Computed values

crystal	symmetry	case	functional	remark	result
amorphous Si75Ba25 oxide	-	-	r2SCAN+rVV10	a learned potential made the glass	density 3.282 g/cm³; Young's modulus 60.118 GPa; mean coordination of the cations 4.889; mean bond length 2.098 Å; formation energy -3.087 eV/atom
MgIr4Ge6	I-42m, no. 121	-	DFT-r2SCAN	-	resistivity times mean free path along worst axis 143 ×10⁻¹⁶ Ω m²
Pt(110) contact on β-Ga2O3(100) with O replaced by F at the interface	-	0.94×10¹⁴ per cm²	DFT-r2SCAN	the reference site may not be converged; an idealized interface; this method failed its lab check on Si and Ge	segregation energy (from the interior of β-Ga2O3) -1.07 eV
Zr4Ta3	I4/mmm, no. 139	-	DFT-r2SCAN	-	interband ε2 (3 eV) 13; interband ε2 (5 eV) 16